When substitutional Zr on the Sm site in NaSe2Sm (R-3m) (at the allowed chemical potentials that minimize its formation energy) is calculated with r²SCAN+rVV10 with HSE06 band edges (remark: further charges may be stable), the defect formation enthalpy with the Fermi energy at midgap is -0.39 eV.
When substitutional I on the Se site in 4H-gallium selenide (Wyckoff position 2a at (0, 0, 0.36), chemical potentials most favourable to the defect) is calculated with r²SCAN+rVV10 with HSE06 band edges, the defect formation enthalpy with the Fermi energy at midgap is 1.43 eV.
When Se on S's site in IrSbS (Pbca) (in the growth that favours it most) is calculated with r²SCAN with HSE06 band edges, the defect formation enthalpy with the Fermi energy at midgap is 0.11 eV.
We ran r²SCAN with HSE06 band edges on substitutional Er on the Al site in andalusite (Al2O5Si) (lattice site 4e (0, 0, 0.24), growth environment where the defect forms most readily) and found that its defect formation enthalpy with the Fermi energy at midgap is 2.14 eV.